Computed values

C40 NbSi₂ was studied in MS-PBEl, where its volume of the conventional unit cell equals 130.9 Å³ and its number of formula units Z equals 3.

Within DFT (r2SCAN), AgRhS₂ (space group P2₁/m) is found to have a volume of the conventional unit cell of 154.6 Å³, a number of atoms in the cell of 8 and a volume per atom of 19.33 Å³.